First-principles data

crystal & symmetry & system & functional & surface energy γ [J/m^2] \\
\hline
Ti5Si3C & P63/mcm & (21-31) surface & r2SCAN & 2.43 \\
monoclinic ZrTaW2C4(010) surface & P21/m, monoclinic & slab thickness = 6.2 Å & r2SCAN & 2.96 \\
TlBiP2Se6 & P21/c & (11-1) surface & r2SCAN+rVV10 & 0.28 \\
cubic Y16Rh15In(211) surface & Fm-3m, cubic & - & r2SCAN & 1.39 \\
Sc3Sb2Se & C2/m & (10-1) surface & r2SCAN+rVV10 & 0.67 \\
orthorhombic Y2Rh3Ga5(211) surface & Ibam, orthorhombic & - & r2SCAN & 1.51 \\
tetragonal Ta8Mn(110) surface & I4/mmm, tetragonal & NM calculation & r2SCAN & 2.58 \\
cubic La3Ni4Ga4(321) surface & I-43m, cubic & - & r2SCAN & 1.28 \\
double perovskite Ba2MgUO6(110) surface & - & terminated by half a plane of O, with Ba2MgUO2 beneath & r2SCAN & 1.03 \\
Hg4In5Se & R-3m & (10-2) surface & r2SCAN+rVV10 & 0.46 \\
tetragonal BaSrTi2O6(001) surface & P4/mmm, tetragonal & - & r2SCAN & 1.11 \\
hexagonal Nd3CuGeS7(11-20) surface & P63, hexagonal & terminated by half a plane of Cu2Ge2S2, with 2 S beneath & r2SCAN & 0.94 \\